HSE gives BiMg2InO6 [R3] a HSE06 conduction-band complexity factor of 1, a HSE06 electron effective mass along the lightest direction of 0.36 m₀, a maximum eigenvalue of the electron effective mass tensor at the HSE06 level of 0.37 m₀, an assured electron complexity factor (HSE06) of 1, an assured conduction-band density of states effective mass at the HSE06 level of 0.35 m₀ and a min[E_CB2(k) − E_CB1(k)] for k near the CBM (HSE06, up to 5 eV) of 4.29 eV.
r²SCAN+rVV10 gives La6As2P3S [C2/m, #12] an As 4p-band center vs. EF (occupied states) of -2.13 eV, a P 3p electron count per atom (filled states) of 3.9, a P 3p-band center vs. EF (occupied states) of -2.30 eV, a S 3p electron count per atom (filled states) of 4.6 and a S 3p-band center vs. EF (occupied states) of -4.07 eV.
r²SCAN gives a (010) film of AuSn4 (about 12 Å thick, with In for the outermost Sn) (remark: doubtful) a workfunction of 3.95 eV.
r²SCAN predicts that Sc5ZrN4 [C2/m, #12] has a magnetic moment of 0.00 μ_B/atom.
rVV10 predicts that SiHBr3 [P63, #173] has an average volume per atom of 28.4 Å³ per atom.
r²SCAN predicts that fluorite-type PtSn2 has an ε1 at 633 nm of 4.4 and an imaginary part of the dielectric constant at a wavelength of 633 nm of 30.
rVV10 gives a sheet of Hf2Ti2SnS10 [C2/m] (1 layer) a cleavage energy Ecl of 0.38 J m⁻².
HSE06+SOC predicts that electrons in the conduction band of B2 TiOs has a maximum PF/τ at 300 K of 0.062 ×10¹⁰ W/(m K² s), a maximum PF/τ at 600 K of 0.11 ×10¹⁰ W/(m K² s) and a maximum PF/τ at 900 K of 0.21 ×10¹⁰ W/(m K² s).
r²SCAN gives Zn3NiTi2O9 [P3c1, #158] a high-frequency dielectric constant of 8.20, a lowest optical phonon frequency at Γ of 73 1/cm and a highest zone-centre phonon wavenumber with the longitudinal-optical (LO) correction of 790 1/cm.
HSE predicts that the V_{Ta} defect in Ba3CdTa2O9 [P-3m1, #164] (remark: further charges may be stable) has a (+1/0) defect level above the top of the valence band of 1.09 eV, a (+1/0) defect level below the bottom of the conduction band of 4.00 eV, a (0/-1) defect level above the top of the valence band of 1.61 eV, a (0/-1) defect level below the bottom of the conduction band of 3.48 eV, a (-1/-5) defect level above the top of the valence band of 2.52 eV and a (-1/-5) defect level below the bottom of the conduction band of 2.58 eV.
r²SCAN+U+rVV10 predicts that KMnInCl4 [P21/m, #11] has a hole eff. mass (8° from c) of 1.6 m₀, an effective hole mass parallel to b of 3.3 m₀ and a hole effective mass at 8 degrees from the direction perpendicular to the bc plane of 7.9 m₀.
r²SCAN predicts that Ti3SnO8 [Cmmm, #65] has an average volume per atom of 10.8 Å³ per atom.
DD-RSH-CAM predicts that the Vac_{N} defect in Sr2VN3 [C2/c, #15] (site 8f at 0.22 0.34 0.37) has a (+3/+2) defect level above the top of the valence band of 1.00 eV, a (+3/+2) defect level below the bottom of the conduction band of 2.06 eV, a (+2/+1) defect level above the top of the valence band of 1.17 eV and a (+2/+1) defect level below the bottom of the conduction band of 1.89 eV.
HSE12 predicts that InAl4As4Sb [Imm2, #44] has a computed VBM–CBM gap of 1.89 eV.
r²SCAN predicts that LaZnIn2 [Cmcm, #63] has an interband part of Im ε(ω) at a photon energy of 3 eV of 16 and an interband part of Im ε(ω) at a photon energy of 5 eV of 6.2.
HSE gives TaZn2Al [P4/mmm, #123] a computed VBM–CBM gap of 0.00 eV.
DSH gives KLiSe [P-6m2, #187] (on the lattice of KLiS) a computed VBM–CBM gap of 4.33 eV.
LDA predicts that Y5AlSb6 [R3, #146] (remark: doubtful: it includes the strain energy of another functional's geometry) has a formation energy per atom of -0.70 eV atom⁻¹.
r²SCAN+rVV10 with HSE06 band edges predicts that Ba on Au's site in K3Au3Sb2 [R-3m] (in the growth that favours it most) (remark: further charges may be stable) has a formation energy (charge +1, Fermi level at VBM) of 1.44 eV, a formation energy (charge 0, Fermi level at VBM) of 2.82 eV and a formation energy (charge -1, Fermi level at VBM) of 4.79 eV.
r²SCAN+rVV10 predicts that Pr3MnBi5 [P63/mcm, #193] has an ε1 at 633 nm of 4.4 and an imaginary part of the dielectric constant at a wavelength of 633 nm of 21.
r²SCAN+rVV10 gives C6H2N6O2 [P21/c, #14] a C 2p electron count per atom (filled states) of 2.3, a carbon 2p band centre (filled states only, valence band top at zero) of -4.84 eV, a H 1s electron count per atom (filled states) of 0.4, a hydrogen 1s band centre (filled states only, valence band top at zero) of -7.43 eV, an O 2p electron count per atom (filled states) of 4.5 and an oxygen 2p band centre (filled states only, valence band top at zero) of -2.80 eV.
r²SCAN gives GaAl2N3(101) surface [Cm, #8] (outermost layer Al3N3, subsurface Ga2AlN3, from the bulk band edges) a surface ionisation energy of 6.08 eV.
r²SCAN+rVV10 predicts that InSn2Bi [I4/mmm, #139] has a mean net atomic charge of In from Bader analysis of 0.19 e, a mean net atomic charge of Sn from Bader analysis of 0.00 e and a mean net atomic charge of Bi from Bader analysis of -0.19 e.
ensemble Monte Carlo (on r²SCAN's valleys corrected by HSE06) predicts that Ag2CdSiSe4 [I-4, #82] (remark: with imaginary phonons left out) has a transient electron drift velocity averaged over the initial 50 nm at 100 kV/cm of 3.22 10⁷ cm/s and an electron drift velocity at 100 kV/cm of 0.74 10⁷ cm/s.